r2SCAN+U predicts that Sr3Cu2RuO9 (P-3m1) has a Ru quadrupolar coupling constant CQ (absolute value) of 9.35 MHz and a highest nuclear quadrupole resonance frequency of ruthenium of 2.81 MHz.

r²SCAN predicts that a Si-on-Al substitution adjacent to a Si-on-Al substitution in AlN has a lowest total energy found for defects 4.37 Å apart minus that of the nearest pair in the +2 charge state of -0.26 eV.

r²SCAN gives NaBS2O8 (No. 13) (at 300 K) a median heat-carrier speed in the most thermally conductive direction of 2.3 km s⁻¹.

optB88-vdW predicts that Rh2ZnPdBi8 (I4/mmm) has a volume of 28 Å³/atom.

r2SCAN+rVV10 gives FeIn2Te3Se (P1) a compression modulus of 30 GPa.

Meep, on r2SCAN predicts that Hf4Fe2In5 (Pbam) (gap: HSE06, wavelength: 365, period: 100, width: 30, height: 150) has a WGP extinction ratio at 365 nm of 33.1 dB and a TM transmittance of the wire-grid polarizer at 365 nm of 67 %.

r2SCAN+rVV10 gives (NO2)ClO4 (No. 15) a slope of Eg versus pressure of 98.2 meV/GPa, a computed derivative of the band gap with respect to ln V of -2.12 eV, a computed V(∂Eg^dir/∂V) of -2.14 eV and an incompressibility K of 21.6 GPa.

r2SCAN+rVV10 predicts that BiCdSe2Cl (No. 12) has a Cl quadrupolar coupling constant CQ (absolute value) of 14.3 MHz and a highest nuclear quadrupole resonance frequency of chlorine of 7.35 MHz.

r2SCAN with HSE06's shift gives Sn0.39Zn0.36Ga0.25Ox glass (remark: a learned potential made the glass) a n at 633 nm of 2.022.

r²SCAN predicts that SrCuGe (I41md) has a Cu quadrupolar coupling constant CQ (absolute value) of 38.0 MHz, a highest nuclear quadrupole resonance frequency of copper of 19.2 MHz, an electric field gradient (EFG) Vzz at germanium nuclei of 4.92 ×10²¹ V/m², a Ge-site field-gradient asymmetry parameter of 0.54, a Ge quadrupolar coupling constant CQ (absolute value) of 23.3 MHz and a highest nuclear quadrupole resonance frequency of germanium of 3.80 MHz.

r²SCAN predicts that Ca2Ni3Ge2 (No. 12) has a N(EF) of 0.45 per eV per atom.

HSE06 predicts that MgSi (No. 63) has a computed E_gap of 0.0 eV.

r2SCAN+U+rVV10 predicts that NaScCrCl6 (No. 15) has a VB1–VB2 splitting in the spin channel of the VBM of 0.00 eV and an energy distance to the opposite-spin VBM of 2.29 eV.

r²SCAN gives Y4RuPt (No. 15) a 46 component of the elastic stiffness tensor in Voigt notation of 1.9 GPa.

r²SCAN predicts that FePd3 (No. 166) has an ε2^inter(3 eV) of 13 and an ε2^inter(5 eV) of 5.4.

r2SCAN+rVV10 with HSE06 band edges gives a missing Ag atom in Ag2BeSnSe4 (No. 121) (in the growth that favours it most) an E_f(q = 0, EF = E_VBM) of 0.59 eV and an E_f(q = -1, EF = E_VBM) of 0.64 eV.

r²SCAN gives Na2SrPaF8 (I-4m2) an average Bader charge of Na of 0.92 e, an average Bader charge of Sr of 1.72 e, an average Bader charge of Pa of 2.93 e and an average Bader charge of F of -0.81 e.

r²SCAN gives TbRuB2 (Pnma) an ε′(633 nm) of 7.8 and an imaginary part of the dielectric function at 633 nm of 24.

r²SCAN predicts that Ca2Pt2Cu (No. 71) has an elastic shear modulus of 37.7 GPa, a Young's modulus of 99.5 GPa, a negative ratio of transverse to axial strain of 0.32, a mass per unit volume of 8.74 g/cc, an incompressibility K of 89.8 GPa and an elastic anisotropy index Aᵁ of 0.64.

r2SCAN+U gives Cu3Mn(PO4)4 (Pm) an E_f of -1.8 eV/atom.

r2SCAN+rVV10 predicts that HfS3 (No. 11) has a net spin moment of 0.0 μB/atom.

r²SCAN gives Pb3Cd2SeTe4 (R-3m) a frequency of the lowest Γ-point optical mode (negative values denote imaginary frequencies) of 18.32 cm^-1.

r²SCAN gives Ca6Se3S2 (No. 12) (remark: doubtful) a hole effective mass (harmonic mean over directions) of 1.947 mₑ.

r2SCAN+U gives AgCu3Mn4O12 (No. 204) an average Bader charge of Ag of 0.90 e, an average Bader charge of Cu of 1.25 e, an average Bader charge of Mn of 2.04 e and an average Bader charge of O of -1.06 e.